## mixed-valence perovskite CsAuBr3
vdW-DF3-opt2 results
conventional cell volume: 664.4 Å³
number of atoms in the cell: 20
volume per atom: 33.22 Å³

## ZrOHI (space group R-3m)
MACE-MPA-0+D3(BJ) (machine-learned potential) results
conventional cell volume (hexagonal axes): 373.1 Å³
number of formula units Z: 6

## CdMg3Se2Te2 (space group Cmm2)
PET-OMAD-S+D3(BJ) (machine-learned potential) results
conventional cell volume: 461.7 Å³
number of formula units Z: 2

## Al6N3P2As (space group P3m1)
r²SCAN results
conventional cell volume (12 atoms): 183.2 Å³

## Ba2ZrPbO6 (space group P4/mmm)
PBEsol results
conventional cell volume (10 atoms): 151.9 Å³
volume per atom: 15.19 Å³

## Ta2Si3As (space group P2_1/m)
r²SCAN results
conventional cell volume (Z = 2): 188.2 Å³

## Hg4ZnSeTe4 (space group R3m)
r2SCAN+D3(BJ)-ATM results
conventional cell volume (hexagonal axes): 972.5 Å³
number of formula units Z: 3

## Rh2O3(II)-type Ga2O3
PBEsol results
conventional cell volume: 189.5 Å³
number of atoms in the cell: 20

## ZrP2 (space group Pnma)
MACE-MPA-0 (machine-learned potential) results
conventional cell volume (Z = 4): 194.7 Å³

## Zr3PtCu2Zn3 (space group P-62m)
PET-OMat-S (machine-learned potential) results
remark: doubtful: it relaxed to a cell whose proportions differ from the given one's by over 8%
conventional cell volume: 151.7 Å³
number of formula units Z: 1

## ScBr2I (space group Cmcm)
PBEsol results
conventional cell volume: 510.3 Å³
number of atoms in the cell: 16

## Ba2CN2Br2 (space group C2/m)
PBEsol results
conventional cell volume (Z = 2): 360.8 Å³